Calculated properties

Task: estimate the r²SCAN result for RhGaGe2 (Cmcm).
Answer: stiffness coefficient c44 67.3 GPa, stiffness coefficient c55 56.7 GPa and stiffness coefficient c66 44.7 GPa

Q: What does r²SCAN give for Ca2Ag2Au3 (C2/m)?
A: The stiffness coefficient c44 is 30.8 GPa, the stiffness coefficient c55 is 20.7 GPa, the stiffness coefficient c66 is 26.9 GPa, the stiffness coefficient c15 is -2.5 GPa, the stiffness coefficient c25 is 2.9 GPa and the stiffness coefficient c35 is 6.7 GPa.